DFT results

According to DFT (r2SCAN), magnesium aluminate spinel has a fixed-lattice temperature coefficient of the bandgap dE_g/dT around 300 K using r2SCAN phonons of -0.529 meV/K.